First-principles data

Formula, Space group, Theory, Remark, Result
Hf2ZrPt, P4/mmm, DFT-r2SCAN, doubtful, electron-phonon coupling constant λ 0.639
Mo6RhAl, Pm-3, DFT-PBEsol, -, electron-phonon coupling constant λ 0.833; electron mean free path at room temperature 1.883 nm
ScZrRuCu, "F-43m, #216", DFT-r2SCAN, -, electron-phonon coupling constant λ 0.345; electron mean free path at room temperature 6.253 nm